{"compound": "orthorhombic LaAu", "space_group": "Cmcm, no. 63", "method": "PBEsol with the coupling to phonons", "Sommerfeld coefficient γ [mJ/(mol K²)]": 4.00}
{"compound": "rhombohedral Fe3Ge2", "space_group": "R-3m, no. 166", "method": "GGA-PBE", "density [g/cm³]": 7.67, "energy above competing phases [meV/atom]": -19, "cohesive energy [eV/atom]": 4.57, "states at Fermi level [per eV per atom]": 0.69}
{"compound": "MgCoO3", "space_group": "R-3", "method": "r²SCAN", "largest atomic moment [μB]": 0.76, "magnetisation [T]": 0.00, "lead of parallel spins over the best other order [meV per magnetic atom]": -10}
{"compound": "orthorhombic PdCuZn", "space_group": "Cmmm, no. 65", "method": "phonons alone in PBEsol, at 300 K", "mean free path of electrons at 300 K [nm]": 23.6}